Simulation summary

Task: estimate the r2SCAN+rVV10 result for intermetallic LaAu2 in I4/mmm, #139.
Answer: total magnetization 0.00 μB per formula unit

Task: estimate the DFT-PBEsol result for intermetallic Sc4TiMnNi6 in P-3m1, #164 (remark: another spin order may be lower).
Answer: total magnetization 3.09 μB per formula unit

Q: What does r2SCANh give for PbZn7In16O32 (lead zinc indium oxide) in P-43m, #215?
A: The total magnetization is 0.00 μB per formula unit.

Task: estimate the DFT (r2SCAN) result for CsSc4S6 (cesium scandium sulfide) in P21/m, #11.
Answer: total magnetization 0.00 μB per formula unit

Task: estimate the DFT (r2SCAN) result for MgAu4As2 (magnesium gold arsenide) in R-3m, #166.
Answer: total magnetization 0.00 μB per formula unit

Q: What does DFT (r2SCAN) give for intermetallic PdHgSn in F-43m, #216?
A: The total magnetization is 0.00 μB per formula unit.

Q: What does DFT (r2SCAN) give for BaTiSe3 (barium titanium selenide) in Cmc21, #36?
A: The total magnetization is 0.00 μB per formula unit.

Q: What does DFT (r2SCAN) give for Ba2Mn2CP2 in C2/m, #12?
A: The total magnetization is 0.00 μB per formula unit.

Q: What does revPBE give for RuVO3 (ruthenium vanadium oxide) in R3c, #161 (remark: another spin order may be lower)?
A: The total magnetization is 1.0 μB per formula unit.

Task: estimate the DFT (r2SCAN) result for Na2NiP2 (sodium nickel phosphide) in P21/c, #14.
Answer: total magnetization 0.00 μB per formula unit

Q: What does DFT (r2SCAN) give for intermetallic Hf4V in C2/m, #12 (remark: another spin order may be lower)?
A: The total magnetization is 2.14 μB per formula unit.

Q: What does DFT (r2SCAN) give for Lu2ScTe3 (lutetium scandium telluride) in R-3, #148?
A: The total magnetization is 0.00 μB per formula unit.

Task: estimate the DFT-PBEsol result for HoB2 in P6/mmm (remark: other calculations of this phase find no net moment).
Answer: total magnetization 3.75 μB per formula unit

Task: estimate the DFT (LDA) result for VPtS2Se2 in P3m1 (remark: another spin order may be lower).
Answer: total magnetization 1.21 μB per formula unit

Q: What does r2SCAN+rVV10 give for In5GeSb3Te in P1, #1?
A: The total magnetization is 0.00 μB per formula unit.

Task: estimate the hybrid DFT (HSE06) result for Mg4HgSe5 (magnesium mercury selenide) in R3m, #160.
Answer: total magnetization 0.00 μB per formula unit

Q: What does DFT (r2SCAN) give for BiCoO3 (bismuth cobalt oxide) in I4/m, #87?
A: The total magnetization is 0.00 μB per formula unit.

Task: estimate the r2SCAN+rVV10 result for SnGe17As2 in R3m, #160.
Answer: total magnetization 0.00 μB per formula unit

Task: estimate the rVV10 result for gamma′-Co4N.
Answer: total magnetization 6.29 μB per formula unit

Q: What does DFT (r2SCAN) give for intermetallic Sc6AgPb in P-6m2, #187 (remark: the magnetic order is undecided)?
A: The total magnetization is 2.86 μB per formula unit.

Task: estimate the PBE0 result for SrSiF6 in R-3.
Answer: total magnetization 0.00 μB per formula unit

Q: What does DFT-PBE give for MoS2 (molybdenum sulfide) in Pm, #6?
A: The total magnetization is 0.00 μB per formula unit.

Q: What does DFT (r2SCAN) give for RbRa4F10 in I4/mmm?
A: The total magnetization is 1.00 μB per formula unit.

Task: estimate the DFT (r2SCAN) result for Li2Ti7N8 (lithium titanium nitride) in P-3m1, #164.
Answer: total magnetization 0.00 μB per formula unit

Q: What does M06-SX give for ReTiMo2Te8 (rhenium titanium molybdenum telluride) in Pmm2, #25 (remark: another spin order may be lower)?
A: The total magnetization is 0.60 μB per formula unit.

Q: What does sX-LDA give for Nd2O2S in P-3m1, #164 (remark: other calculations of this phase find no net moment)?
A: The total magnetization is 6.0 μB per formula unit.

Q: What does DFT (r2SCAN) give for Ti3Ni4As4 (titanium nickel arsenide) in Immm, #71 (remark: the magnetic order is undecided)?
A: The total magnetization is 0.62 μB per formula unit.

Q: What does WC give for SrCo2O3 (strontium cobalt oxide) in Cmmm, #65 (remark: doubtful; another spin order may be lower)?
A: The total magnetization is 3.38 μB per formula unit.

Task: estimate the DFT (r2SCAN) result for TaNb3Be2B2 (tantalum niobium beryllium boride) in Pmm2, #25.
Answer: total magnetization 0.00 μB per formula unit

Q: What does hybrid DFT (HSE06) give for intermetallic Co3Rh2PtNi2 in Cm, #8 (remark: another spin order may be lower)?
A: The total magnetization is 10.12 μB per formula unit.

Q: What does DFT (r2SCAN) give for Ca2Re2O7 (calcium rhenium oxide) in Cmc21, #36?
A: The total magnetization is 0.00 μB per formula unit.

Q: What does DFT-PBE give for NaCrV2O6 (sodium chromium vanadium oxide) in C2/c, #15?
A: The total magnetization is 1.0 μB per formula unit.